Simulation summary

Formula, Symmetry, Theory, Remark, Result
orthorhombic GaAlPt2Mg, "Fmm2, orthorhombic", PBEsol, -, volume of the unit cell (80 atoms) 1322 Å³; volume per atom 16.53 Å³
trigonal Al2Ga3BAs6, "P3m1, trigonal", PBEsol, -, unit cell volume (Z = 1) 254.5 Å³; volume per atom 21.21 Å³
eta-Sn4Au, "Ccce, orthorhombic", LDA, -, volume of the unit cell (20 atoms) 491.4 Å³; volume per atom 24.57 Å³
hexagonal MoP (molybdenum phosphide), "P-6m2, hexagonal", MS1, -, cell volume 28.68 Å³; number of formula units Z 1; volume per atom 14.34 Å³
In2Ga3AlSb6, P3m1, r2SCAN, -, unit cell volume 372.3 Å³; number of formula units Z 1
Sn2GeAs4, P21/m, r2SCAN, -, cell volume V 429.8 Å³; number of formula units Z 2
tetragonal CuTa, "P4/nmm, tetragonal", MACE-MPA-0 (machine-learned potential), -, cell volume V (Z = 2) 60.97 Å³; volume per atom 15.24 Å³
Al3NAs2, P3m1, SG4, -, cell volume (12 atoms) 218.5 Å³
tetragonal AlCd2LiO4, "I-4, tetragonal", r2SCANh, -, volume of the unit cell (Z = 2) 202.7 Å³
cubic Pb2Au, "Fm-3m, cubic", r2SCAN, -, unit cell volume (12 atoms) 339.1 Å³; volume per atom 28.26 Å³
rhombohedral NbTaAg2O6, "R-3, rhombohedral", PBEsol, -, "cell volume (hexagonal axes, 30 atoms) 356.6 Å³"
FePt2Mn, Pmmm, HISS, not the ground state; doubtful: the cell isn't fully relaxed, cell volume V 59.85 Å³; number of atoms in the cell 4
cubic TaAg3Se4, "P-43m, cubic", r2SCAN, -, volume of the conventional unit cell (8 atoms) 241.5 Å³
trigonal MgLa2, "P-3m1, trigonal", r2SCAN, -, cell volume 95.94 Å³; number of formula units Z 1
cubic RuRa2Br6, "Fm-3m, cubic", r2SCAN+rVV10, -, volume of the conventional unit cell 1061 Å³; number of atoms in the cell 36
MgAgAs-type PtLuSb, -, PBE, -, unit-cell volume (Z = 4) 280.2 Å³; volume per atom 23.35 Å³